{"formula": "Ta2HfP", "sg": "Cmcm", "xc": "DFT (r2SCAN)", "EFG tensor eigenvalue V_zz for Hf [×10²¹ V/m²]": 12.7, "(V_xx − V_yy)/V_zz at the Hf site": 0.75, "unsigned quadrupole coupling constant (QCC) of Hf [MHz]": 1034, "maximum hafnium nuclear quadrupole resonance (NQR) frequency [MHz]": 208, "EFG tensor eigenvalue V_zz for Ta [×10²¹ V/m²]": -15.0, "(V_xx − V_yy)/V_zz at the Ta site": 0.86}
{"formula": "Hg2PbSrF8", "sg": "I-4m2", "xc": "DFT (r2SCAN)", "EFG tensor eigenvalue V_zz for Sr [×10²¹ V/m²]": 1.05, "(V_xx − V_yy)/V_zz at the Sr site": 0.00, "unsigned quadrupole coupling constant (QCC) of Sr [MHz]": 7.73, "maximum strontium nuclear quadrupole resonance (NQR) frequency [MHz]": 1.29, "(V_xx − V_yy)/V_zz at the Pb site": 0.00}
{"formula": "Ir6NiV", "sg": "Fmmm", "xc": "DFT (r2SCAN)", "EFG tensor eigenvalue V_zz for V [×10²¹ V/m²]": 2.78, "(V_xx − V_yy)/V_zz at the V site": 0.65, "unsigned quadrupole coupling constant (QCC) of V [MHz]": 3.50, "maximum vanadium nuclear quadrupole resonance (NQR) frequency [MHz]": 0.716, "EFG tensor eigenvalue V_zz for Ni [×10²¹ V/m²]": -2.47, "(V_xx − V_yy)/V_zz at the Ni site": 0.63}
{"formula": "Sn2Cs3I4Cl3", "sg": "Imm2", "xc": "r2SCAN+rVV10", "EFG tensor eigenvalue V_zz for Sn [×10²¹ V/m²]": -4.14, "(V_xx − V_yy)/V_zz at the Sn site": 0.87}
{"formula": "NiPS", "sg": "P21/c", "xc": "DFT (r2SCAN)", "EFG tensor eigenvalue V_zz for S [×10²¹ V/m²]": 9.53, "(V_xx − V_yy)/V_zz at the S site": 0.56, "unsigned quadrupole coupling constant (QCC) of S [MHz]": 16.0, "maximum sulfur nuclear quadrupole resonance (NQR) frequency [MHz]": 8.41}
{"formula": "Al2AgMgBa", "sg": "Imm2", "xc": "DFT (r2SCAN)", "EFG tensor eigenvalue V_zz for Ba [×10²¹ V/m²]": 4.59, "(V_xx − V_yy)/V_zz at the Ba site": 0.85, "unsigned quadrupole coupling constant (QCC) of Ba [MHz]": 26.2, "maximum barium nuclear quadrupole resonance (NQR) frequency [MHz]": 14.6, "EFG tensor eigenvalue V_zz for Mg [×10²¹ V/m²]": -0.54, "(V_xx − V_yy)/V_zz at the Mg site": 0.14}
{"formula": "AlCo5O8", "sg": "R-3m", "xc": "r2SCAN+U", "EFG tensor eigenvalue V_zz for Al [×10²¹ V/m²]": -0.95, "(V_xx − V_yy)/V_zz at the Al site": 0.00, "unsigned quadrupole coupling constant (QCC) of Al [MHz]": 3.37, "maximum aluminum nuclear quadrupole resonance (NQR) frequency [MHz]": 1.01}
{"formula": "Au4MnZr", "sg": "P4/mmm", "xc": "DFT (r2SCAN)", "EFG tensor eigenvalue V_zz for Mn [×10²¹ V/m²]": -0.63, "(V_xx − V_yy)/V_zz at the Mn site": 0.00, "unsigned quadrupole coupling constant (QCC) of Mn [MHz]": 5.02, "maximum manganese nuclear quadrupole resonance (NQR) frequency [MHz]": 1.51}
{"formula": "Rh6NiW", "sg": "C2/m", "xc": "DFT (r2SCAN)", "EFG tensor eigenvalue V_zz for W [×10²¹ V/m²]": 2.57, "(V_xx − V_yy)/V_zz at the W site": 0.16, "EFG tensor eigenvalue V_zz for Ni [×10²¹ V/m²]": 2.29, "(V_xx − V_yy)/V_zz at the Ni site": 0.49, "unsigned quadrupole coupling constant (QCC) of Ni [MHz]": 8.97, "maximum nickel nuclear quadrupole resonance (NQR) frequency [MHz]": 4.66}
{"formula": "Sc6Mg2ON", "sg": "Fm-3m", "xc": "DFT (r2SCAN)", "EFG tensor eigenvalue V_zz for Sc [×10²¹ V/m²]": -3.19, "(V_xx − V_yy)/V_zz at the Sc site": 0.00, "unsigned quadrupole coupling constant (QCC) of Sc [MHz]": 17.0, "maximum scandium nuclear quadrupole resonance (NQR) frequency [MHz]": 3.64, "EFG tensor eigenvalue V_zz for Mg [×10²¹ V/m²]": 0.00, "EFG tensor eigenvalue V_zz for O [×10²¹ V/m²]": 0.00}
{"formula": "PtRhFe2", "sg": "P4/mmm", "xc": "DFT (r2SCAN)", "EFG tensor eigenvalue V_zz for Fe [×10²¹ V/m²]": -0.67, "(V_xx − V_yy)/V_zz at the Fe site": 0.00, "EFG tensor eigenvalue V_zz for Rh [×10²¹ V/m²]": 2.33, "(V_xx − V_yy)/V_zz at the Rh site": 0.00}
{"formula": "RuLa2N3", "sg": "Immm", "xc": "DFT (r2SCAN)", "EFG tensor eigenvalue V_zz for La [×10²¹ V/m²]": 1.06, "(V_xx − V_yy)/V_zz at the La site": 0.75, "unsigned quadrupole coupling constant (QCC) of La [MHz]": 5.28, "maximum lanthanum nuclear quadrupole resonance (NQR) frequency [MHz]": 1.06, "EFG tensor eigenvalue V_zz for Ru [×10²¹ V/m²]": 15.9, "(V_xx − V_yy)/V_zz at the Ru site": 0.57}